PBE predicts that the Ag-Sn compound AgSn (Pm-3m, cubic) has a conventional cell volume of 45.24 Å³ and a number of atoms in the cell of 2.
r2SCAN gives Ti3GaO (titanium gallium oxide) (Pm-3m, cubic) a conventional cell volume of 69.00 Å³ and a number of atoms in the cell of 5.
r2SCAN+rVV10 predicts that rubidium tetrabromopalladate(II) (P4/mmm, tetragonal) has a conventional cell volume (7 atoms) of 251.4 Å³.
r2SCAN predicts that SrAg2In4 (Pnma) has a conventional cell volume of 682.9 Å³, a number of formula units Z of 4 and a volume per atom of 24.39 Å³.
MACE-MPA-0 (machine-learned potential) predicts that MnPd2Si (Cmcm) (remark: doubtful: it relaxed to a cell whose proportions differ from the given one's by over 8%) has a conventional cell volume of 234.8 Å³, a number of formula units Z of 4 and a volume per atom of 14.68 Å³.
MACE-MPA-0 (machine-learned potential) gives the Ti-Co-Al compound Ti2CoAl3 (P4/mmm, tetragonal) a conventional cell volume of 87.80 Å³, a number of atoms in the cell of 6 and a volume per atom of 14.63 Å³.
r2SCAN+rVV10 predicts that PaBr4F (I4/m) has a conventional cell volume of 389.6 Å³ and a number of formula units Z of 2.
HSE06 predicts that B3AlP3As (Amm2) has a conventional cell volume of 228.6 Å³ and a number of atoms in the cell of 16.
r2SCAN gives TiV3Co4Si4 (titanium vanadium cobalt silicide) (Pm, monoclinic) a conventional cell volume (Z = 1) of 144.2 Å³.
PET-OMat-S (machine-learned potential) predicts that the Ba-Pt-Ag compound BaPt4Ag (F-43m, cubic) has a conventional cell volume (24 atoms) of 476.0 Å³ and a volume per atom of 19.83 Å³.
CHGNet 0.3.0 (machine-learned potential) gives ordered Hf0.5Ti0.5N (P-6m2, hexagonal) a conventional cell volume of 42.86 Å³ and a number of atoms in the cell of 4.
LDA gives MgPdF6 (R-3) a conventional cell volume (hexagonal axes, Z = 3) of 268.8 Å³.
r2SCAN predicts that Ag2CuTaTe4 (silver copper tantalum telluride) (P-42m, tetragonal) has a conventional cell volume (Z = 1) of 247.7 Å³ and a volume per atom of 30.96 Å³.
r2SCAN predicts that K3GdGe3O10H2 (Pnma, orthorhombic) has a conventional cell volume (76 atoms) of 1140 Å³.
HISS gives the Ba-La-Ni-Bi compound BaLaNi2Bi2 (P-3m1, trigonal) a conventional cell volume of 162.2 Å³ and a number of formula units Z of 1.
PBEsol predicts that PtGaAlIn6O8 (F-43m, cubic) has a conventional cell volume of 995.5 Å³ and a number of formula units Z of 4.